Computed values

Cu3Co3Te2O12 in I2_13, cubic, (110)-oriented surface by r2SCAN+U -> specific surface energy 1.05 J/m²
W2B3 in Imm2, orthorhombic, (100)-oriented surface, 12.1 Å slab by PET-OMAD-S (machine-learned potential) -> specific surface energy 3.48 J/m²